{"formula": "calcium bismuth oxide Ca4Bi2O9", "sg": "No. 165", "xc": "r²SCAN", "heat capacity per unit mass at room temperature [J g⁻¹ K⁻¹]": 0.426}